Task: estimate the r2SCAN+rVV10 result for HfS<sub>3</sub> (Cmcm) (remark: elastically unstable).
Answer: stiffness matrix element C<sub>11</sub> 118 GPa, stiffness matrix element C<sub>12</sub> 7.6 GPa, stiffness matrix element C<sub>13</sub> 22.8 GPa, stiffness matrix element C<sub>22</sub> 49.7 GPa, stiffness matrix element C<sub>23</sub> 16.4 GPa and stiffness matrix element C<sub>33</sub> 165 GPa

Task: estimate the HSE06 result for the (001) surface of Zn2SnGeAs4 (I-4) (ending in half a plane of As over ZnSn, from the bulk band edges).
Answer: surface IP 5.2 eV

Task: estimate the GLLB-SC result for ZrTiHf<sub>2</sub>O<sub>8</sub> (Immm).
Answer: theoretical E<sub>gap</sub> 4.9 eV

Task: estimate the MS-B86bl result for C6H4BClF3PO2 (C2/c) (remark: doubtful: it includes the strain energy of another functional's geometry).
Answer: formation energy from the elements -0.6 eV atom⁻¹